Calculated properties

Compound; Symmetry; Functional; Remark; Magnetic moment [μB/formula unit]
Y2MnNiPb2; P-4m2, No. 115; RPBE; another spin order may be lower; 4.66